{"formula": "tetragonal Ag2GaBSe4", "sg": "I-4", "xc": "an optimally tuned hybrid with spin-orbit coupling", "calculated energy gap [eV]": 2.18}
{"formula": "cubic ordered HgTe0.875S0.125", "sg": "F-43m", "xc": "HSE06", "calculated energy gap [eV]": 0.00}
{"formula": "orthorhombic Cs2Zn3S4", "sg": "Ibam", "xc": "an optimally tuned hybrid with spin-orbit coupling", "calculated energy gap [eV]": 4.76}
{"formula": "Cs3As", "sg": "P63cm", "xc": "HSE06", "calculated energy gap [eV]": 0.67}
{"formula": "monoclinic AgVP2S6", "sg": "P2/c", "xc": "r2SCAN+rVV10", "calculated energy gap [eV]": 0.45}
{"formula": "SnWF6", "sg": "C2/c", "xc": "HSE06", "calculated energy gap [eV]": 2.07}
{"formula": "alpha′-Ag3In", "sg": "Pm-3m", "xc": "WC", "calculated energy gap [eV]": 0.00}
{"formula": "tetragonal K2WOCl5", "sg": "I4mm", "xc": "HSE06", "calculated energy gap [eV]": 2.73}
{"formula": "tetragonal Sr2ZnSn2OS6", "sg": "P-42_1m", "case": "r2SCAN-optimized structure", "xc": "G0W0 from r2SCAN", "calculated energy gap [eV]": 3.81, "experiment": "band gap = 3.52 eV (tetragonal)"}
{"formula": "HfZrVTe6", "sg": "Cm", "case": "spins alternating (001) planes", "xc": "r2SCAN+D3(BJ)", "calculated energy gap [eV]": 0.00}
{"formula": "La2CuGe", "sg": "Fm-3m", "xc": "MS2", "calculated energy gap [eV]": 0.00}
{"formula": "monoclinic Sr4HfPbO8", "sg": "P2/m", "xc": "GW (G0W0 from PBEsol)", "calculated energy gap [eV]": 3.13}
{"formula": "zeolite Li-A(BW) (LiAlSiO4·H2O)", "xc": "HSE06", "calculated energy gap [eV]": 6.69}
{"formula": "KAgPuCl6", "sg": "P-31c", "xc": "r2SCAN+U", "calculated energy gap [eV]": 0.73}
{"formula": "trigonal Rb3Ce(BO3)2", "sg": "P-3m1", "xc": "r2SCAN+U", "calculated energy gap [eV]": 1.29}
{"formula": "FrAgAu2S2", "sg": "C2/m", "xc": "HSE06", "calculated energy gap [eV]": 2.34}
{"formula": "monoclinic Ca4Mg2BiAsSb2", "sg": "Pm", "xc": "HSE12s", "calculated energy gap [eV]": 1.01}
{"formula": "tetragonal ScPt5Sb", "sg": "P4/mmm", "xc": "HSE06", "calculated energy gap [eV]": 0.00}
{"formula": "cubic LiNbPtHg", "sg": "F-43m", "xc": "r2SCAN", "calculated energy gap [eV]": 0.87}
{"formula": "hexagonal SrFe2O6", "sg": "P6_3/mcm", "case": "fixed SrRu2O6 cell", "xc": "r2SCANh", "calculated energy gap [eV]": 1.24}
{"formula": "monoclinic Zn2VWO6", "sg": "P2_1/c", "xc": "r2SCAN+U", "calculated energy gap [eV]": 1.02}
{"formula": "monoclinic Hf2ZrSe5S", "sg": "Cm", "xc": "evGW0@PBEsol", "calculated energy gap [eV]": 1.24}
{"formula": "trigonal TlSmSnBr6", "sg": "P312", "xc": "HSE06", "remark": "4f levels left out", "calculated energy gap [eV]": 3.90}
{"formula": "tetragonal ordered Ta2.5Nb0.5Sn", "sg": "P-4m2", "xc": "r2SCAN", "calculated energy gap [eV]": 0.00}
{"formula": "rhombohedral Cs2MgZnCl6", "sg": "R-3m", "xc": "HSE06", "calculated energy gap [eV]": 4.99}
{"formula": "trigonal Hg2Cd6S7Se", "sg": "P3m1", "case": "fixed Pb2Cd6S7Se cell", "xc": "HSE06", "calculated energy gap [eV]": 0.99}
{"formula": "rhombohedral ordered LaAs0.8P0.2", "sg": "R-3m", "xc": "HSE06", "remark": "doubtful: the gap is so narrow that the bands may be crossed or inverted", "calculated energy gap [eV]": 0.07}
{"formula": "cotunnite-type TiO2", "sg": "Pnma", "xc": "r2SCAN", "calculated energy gap [eV]": 2.25, "experiment": "TiO2 (anatase, I41/amd): band gap = 3.2 eV"}
{"formula": "RbYbInTe3", "sg": "Cmcm", "xc": "r2SCAN+rVV10", "calculated energy gap [eV]": 0.00}
{"formula": "rhombohedral SrCeAsP", "sg": "R3m", "xc": "HSE06", "calculated energy gap [eV]": 1.12}
{"formula": "rhombohedral Li4NI", "sg": "R-3m", "xc": "PBEsol", "calculated energy gap [eV]": 1.63}
{"formula": "tetragonal LaNiSb2", "sg": "P4/nmm", "xc": "rMS-RPBEl", "calculated energy gap [eV]": 0.00}